r2SCAN gives orthorhombic YZrAu$_6$ [Pmm2] a density of states at the Fermi energy of 0.39 per eV per atom. r2SCAN+U gives Sr3Fe3NbSi2O14 [P321] an effective valence band density of states (300 K) of 1.2e+20 cm⁻³, a separation of the two highest valence bands in the VBM spin channel of 0.06 eV and a splitting between the highest spin-up and highest spin-down valence states of 0.27 eV.